Computed values

r2SCAN+U gives cobalt(III) phosphate (CoPO4) (Pnma, #62) a phonon contribution to the entropy (T = 50 K) of 3.6 J/(mol K), a phonon contribution to the entropy (T = 100 K) of 19.2 J/(mol K), a phonon contribution to the entropy (T = 200 K) of 57.6 J/(mol K), a phonon contribution to the entropy (T = 298 K) of 91.8 J/(mol K), a phonon contribution to the entropy (T = 600 K) of 172.8 J/(mol K) and a phonon contribution to the entropy (T = 1000 K) of 243.0 J/(mol K).

r2SCAN meta-GGA gives ZnAu$_{4}$Mg$_{2}$Ba (R-3m, #166) an E$_{hull}$ of 83 meV/atom, a cohesive energy of 3.13 eV per atom, a density of states at the Fermi level of 0.40 per eV per atom, a bare linear specific-heat coefficient γ$_{b}$ of 7.52 mJ/(mol K²), a density of 9.93 g/cm3 and a heat of formation with spin-orbit effects included of -0.553 eV per atom.

PBEsol+DMFT at 600 K with a fixed double counting predicts that Fe$_{4}$TaTi$_{3}$Sb$_{4}$ (P-43m, #215) (double counting: fixed, bands: pbesol, kelvin: 600) has a proportion of states on the magnetic ions at the poorer edge of the DMFT band gap, defined as 0 if the gap is absent or set by a broad band of 0.00 % and an electronic heat capacity coefficient by DMFT of 95 mJ/(mol K²).

r2SCAN meta-GGA gives Nb2RuPd (P4/mmm) an E$_{hull}$ of 85 meV/atom, a cohesive energy of 6.07 eV per atom, a density of states at the Fermi level of 0.66 per eV per atom, a bare linear specific-heat coefficient γ$_{b}$ of 6.28 mJ/(mol K²) and a density of 10.19 g/cm3.